Calculated properties

crystal & functional & volume of the conventional unit cell (3 atoms) [Å³] \\
\hline
AlB2-type ZrB₂ & PBE & 30.82 \\